formula & space group & functional & remark & SHG tensor component d$_{13}$ [pm/V] & SHG tensor component d$_{31}$ [pm/V] & SHG tensor component d$_{33}$ [pm/V] & SHG tensor component d$_{11}$ [pm/V] & SHG tensor component d$_{12}$ [pm/V] & SHG tensor component d$_{32}$ [pm/V] \\
\hline
GeNb$_{2}$O$_{6}$ & Cc & DFT (r2SCAN) & signs depend on the cell's orientation & -6.22 & -6.21 & -5.07 & -3.36 & -1.68 & 0.52 \\